{"compound": "CdHgTe2", "space_group": "I-42d, no. 122", "method": "DFT-r2SCAN", "remark": "without LO-TO splitting", "ω_max(Γ) [cm⁻¹]": 149}
{"compound": "Ba3CrN3", "space_group": "P63/m", "method": "HSE06 + SOC", "300 K thermoelectric power (TEP) without doping [μV K⁻¹]": -13, "600 K thermoelectric power (TEP) without doping [μV K⁻¹]": -16, "900 K thermoelectric power (TEP) without doping [μV K⁻¹]": -21}
{"compound": "Lu2NbVO8", "space_group": "C2, no. 5", "method": "DFT-PBEsol", "photon energy at which the absorption coefficient reaches 10 μm⁻¹ [eV]": 3.139, "power reflection coefficient at 589 nm [%]": 19.78, "index of refraction at 589 nm": 2.602, "imaginary part of the refractive index at 589 nm": 0.000, "index of refraction at 193 nm": 2.350}
{"compound": "MgNi4As2", "space_group": "P42/mnm", "method": "DFT-r2SCAN", "real part of the dielectric function at 633 nm": -3.6, "absorptive part ε_2 of the complex permittivity for 633 nm light": 15}
{"compound": "Cs2MnSiS4", "space_group": "Fddd", "method": "r²SCAN+rVV10 shifted to the HSE06 gap", "lowest photon energy with direct absorption coefficient α_dir ≥ 1 μm⁻¹ [eV]": 3.92, "calculated excess of the optical onset over the energy gap [eV]": 0.20, "lowest photon energy with direct absorption coefficient α_dir ≥ 10 μm⁻¹ [eV]": 4.91, "direct absorption coefficient at 589 nm [per μm]": 0.00, "ideal PCE at 0.5 μm absorber thickness (direct transitions only) [%]": 0.1}
{"compound": "YCrTeO6", "space_group": "P-31c, no. 163", "method": "r²SCAN+U", "effective mass of electrons [m0]": 1.30}
{"compound": "LaSc2Rh", "space_group": "P4/mmm, no. 123", "method": "DFT-r2SCAN", "imaginary part of the interband dielectric function at 3 eV": 7.0, "imaginary part of the interband dielectric function at 5 eV": 7.3}
{"compound": "Ti4TaPt5", "space_group": "P4/mmm, no. 123", "method": "DFT-r2SCAN", "average Bader charge of Ti [e]": 1.41, "average Bader charge of Ta [e]": 1.18, "average Bader charge of Pt [e]": -1.36}